Simulation summary

Calculations on LiSrTmCl6 (P-31c) with r2SCAN+rVV10 yield a mean net atomic charge of Li from Bader analysis of 0.92 e, a mean net atomic charge of Sr from Bader analysis of 1.66 e, a mean net atomic charge of Tm from Bader analysis of 2.14 e and a mean net atomic charge of Cl from Bader analysis of -0.79 e.

With DFT (r2SCAN), we obtain for hexagonal Fe6P4Sc (P-6m2, #187) a mean net atomic charge of Sc from Bader analysis of 1.62 e, a mean net atomic charge of Fe from Bader analysis of 0.34 e and a mean net atomic charge of P from Bader analysis of -0.92 e.